NiRhBi6 (C2/m)
functional: r2SCAN+rVV10
states at the Fermi level: 0.41 per eV per atom

cadmium pyroniobate (Ima2)
functional: r2SCAN meta-GGA
remark: without LO-TO splitting
top optical phonon: 895 cm-1

C13H10CuN2O4 (P2_1)
functional: r2SCAN+rVV10 shifted to the HSE06 gap
refractive index at long wavelengths: 1.71
electronic permittivity: 2.93
refractive index at 589 nm: 1.74
birefringence at long wavelengths: 0.242
birefringence at 589 nm: 0.255
Abbe number: 37

SrAsO3 (P1)
functional: r2SCAN meta-GGA
remark: signs depend on the cell's orientation
Pockels coefficient (r21): 0.25 pm/V
Pockels coefficient (r12): 0.23 pm/V
Pockels coefficient (r13): -0.21 pm/V
Pockels coefficient (r42): 0.21 pm/V
Pockels coefficient (r53): -0.11 pm/V
Pockels coefficient (r61): -0.01 pm/V